First-principles data

| Compound | Symmetry | Theory | Result |
|---|---|---|---|
| VNaS2 | No. 8 | r2SCAN+rVV10 | volume of the conventional unit cell (Z = 6) 423.8 Å³ |
| NbKS2 | No. 187 | r2SCANh+SOC | volume of the unit cell 79.98 Å³; number of formula units Z 1 |
| TiVO4 | Cm | DFT (PBE) | cell volume V (24 atoms) 284.2 Å³ |
| Al3CoNi2 | No. 65 | SevenNet-0 (machine-learned potential) | unit cell volume (12 atoms) 142.6 Å³ |
| NiH2I2 | No. 12 | r2SCAN+U+rVV10 | volume of the unit cell 241.2 Å³; number of atoms in the cell 10; volume per atom 24.12 Å³ |
| Si3C5 | No. 215 | PET-OMat-S (machine-learned potential) | unit cell volume 74.19 Å³; number of formula units Z 1 |
| VNb4N5 | No. 38 | r2SCAN meta-GGA | unit-cell volume (20 atoms) 208.4 Å³; volume per atom 10.42 Å³ |
| InFeMg3N4 | No. 186 | r2SCAN meta-GGA | unit cell volume (Z = 2) 232.7 Å³; volume per atom 12.93 Å³ |